compound  symmetry  method  result
hexagonal TiWS<sub>2</sub>Te<sub>2</sub>  P-6m2  rVV10  conventional cell volume 136.3 Å³; number of formula units Z 1; volume per atom 22.72 Å³
triclinic C<sub>16</sub>H<sub>15</sub>IN<sub>2</sub>  P-1  r2SCAN+rVV10  conventional cell volume (68 atoms) 697.0 Å³; volume per atom 10.25 Å³
TaRu2  P-6m2  PBEsol  conventional cell volume 88.57 Å³; number of formula units Z 2
monoclinic InAl<sub>4</sub>BAs<sub>6</sub>  Cm  rMS-RPBEl  conventional cell volume 544.0 Å³; number of formula units Z 2
trigonal Hf<sub>2</sub>Co  P-3m1  MS1  conventional cell volume 103.9 Å³; number of atoms in the cell 6; volume per atom 17.31 Å³
monoclinic Ag<sub>3</sub>As<sub>2</sub>  P2/m  r2SCAN+rVV10  conventional cell volume (Z = 16) 1523 Å³
rhombohedral Li<sub>16</sub>Ta<sub>2</sub>As<sub>8</sub>O  R-3  MACE-MPA-0 (machine-learned potential)  conventional cell volume (hexagonal axes, 81 atoms) 1418 Å³
monoclinic Sn<sub>3</sub>S<sub>2</sub>I<sub>2</sub>  C2/m  SCAN+rVV10  conventional cell volume 459.1 Å³; number of formula units Z 2; volume per atom 32.79 Å³